## LaCo2SnN (lanthanum cobalt tin nitride) (Cmcm)
r2SCAN results
quadrupole coupling size (Co): 52.6 MHz
highest NQR line (Co): 11.3 MHz
field gradient Vzz (Sn): -5.12 ×10²¹ V/m²
field gradient's asymmetry (Sn): 0.89
field gradient Vzz (N): -1.72 ×10²¹ V/m²
field gradient's asymmetry (N): 0.18

## intermetallic Ca4ZnIn2 (R-3m)
r2SCAN results
energy of formation: -0.37 eV per atom

## Sc6CuP2 (scandium copper phosphide) (P-62m)
PBEsol+SOC results
net moment: 0.00 μB per atom

## Cd2Hf3O8 (cadmium hafnium oxide) (C2/m)
PBEsol results
remark: doubtful
hole mass (harmonic mean over directions): 1.643 m_e

## Ag2BeGeS4 (I-4), Al on Ge's site, in the growth that favours it most
r²SCAN with HSE06 band edges results
formation energy with Fermi level in mid gap: 0.07 eV

## Fe3Rh2Pd3 (Pmmm)
r2SCAN results
bulk modulus: 191 GPa

## Sr3Mg2Cu2As4 (P-3m1)
PBE0 results
remark: doubtful: the step to a band edge, which was taken from another method's bands, may not hold here
theoretical band gap: 1.61 eV

## Zr4RhCu3 (R-3m)
r2SCAN results
absorption of a small sphere in water (400 to 700 nm): 22 μm²/μm³
absorption of a small sphere in water (700 to 1350 nm): 4.9 μm²/μm³

## rhombohedral LaFeO3
PBEsol results
theoretical band gap: 0.00 eV

## Cr2N (chromium nitride) (P-31m), (10-10) surface, terminated by a half layer of Cr2N over Cr2N and Cr2N
r2SCAN results
moment within spheres of topmost atoms (Cr): 2.32 μB

## Mg3WO6 (magnesium tungsten oxide) (R-3), for T = 300 K
r2SCAN results
frequency below which heat is carried in 100 nm grains (50%): 74 cm-1
frequency below which heat is carried in 100 nm grains (90%): 311 cm-1

## Mg2Ti2GaB5 (magnesium titanium gallium boride) (P-3m1)
r2SCAN results
shear modulus: 90 GPa
Young's modulus: 221 GPa

## Sc6NiGe2 (scandium nickel germanide) (P-62m)
r2SCAN results
mean Bader basin volume (Sc): 13.6 Å³
mean Bader basin volume (Ni): 32.8 Å³
mean Bader basin volume (Ge): 33.4 Å³

## intermetallic ScPd3Zn2 (Cmmm)
r2SCAN results
volume: 15.0 Å³ per atom

## intermetallic TiCoAl (P-62m)
rMS-RPBEl results
remark: doubtful: it includes the strain energy of another functional's geometry
energy of formation: -0.51 eV per atom

## HgIn4P4S (R3m), Ni replacing In, Wyckoff position 3a at (0, 0, 0.4), chemical potentials most favourable to the defect
r²SCAN+rVV10 with HSE06 band edges results
formation energy with Fermi level at valence band top (charge +1): 2.21 eV
formation energy with Fermi level at valence band top (charge 0): 2.39 eV
formation energy with Fermi level at valence band top (charge -1): 2.96 eV
formation energy with Fermi level at valence band top (charge -2): 4.23 eV
formation energy with Fermi level at valence band top (charge -3): 6.12 eV

## MgIr3 (Cmmm), 193Ir Mössbauer spectrum
r2SCAN results
mean isomer shift against Ir metal: 0.31 mm/s

## ordered Mg0.25Zn0.75S (I-42m)
r2SCAN results
vibrational free energy (50 K): 41 meV/atom
vibrational free energy (100 K): 38 meV/atom
vibrational free energy (200 K): 23 meV/atom
vibrational free energy (298 K): -1 meV/atom
vibrational free energy (600 K): -118 meV/atom
vibrational free energy (1000 K): -331 meV/atom

## FeRhO3 (iron rhodium oxide) (R3c)
r²SCAN+U, by a search for non-collinear orders results
net moment with spins free to turn: 0.00 μB per formula unit

## FrRbTe5 (francium rubidium telluride) (Cm)
r²SCAN+rVV10 shifted to the HSE06 gap results
refractive index at long wavelengths: 3.32
electronic permittivity: 11.0
refractive index at 589 nm: 3.98
birefringence at long wavelengths: 0.610
birefringence at 589 nm: 2.926
onset of direct absorption at 1 per μm: 1.25 eV

## ZnGa2Te3S (P1)
r²SCAN and r²SCAN+rVV10 results
remark: signs depend on the cell's orientation
ions' part of the Pockels coefficient (r41): 0.34 pm/V
ions' part of the Pockels coefficient (r63): 0.27 pm/V
ions' part of the Pockels coefficient (r52): 0.30 pm/V
ions' part of the Pockels coefficient (r23): 0.39 pm/V
ions' part of the Pockels coefficient (r11): 0.41 pm/V
ions' part of the Pockels coefficient (r51): -0.68 pm/V

## Sc6C2PSe3 (C2/m)
r2SCAN results
mean Bader charge (Sc): 1.72 e
mean Bader charge (C): -2.23 e
mean Bader charge (P): -1.80 e
mean Bader charge (Se): -1.36 e

## Mn2PdCl8 (manganese palladium chloride) (C2/m)
r²SCAN+U+rVV10 results
mean Bader basin volume (Mn): 10.8 Å³
mean Bader basin volume (Pd): 18.7 Å³
mean Bader basin volume (Cl): 29.1 Å³

## Ba2VO3 (barium vanadium oxide) (C2/m)
r2SCAN results
largest spin moment on one atom: 2.127 μB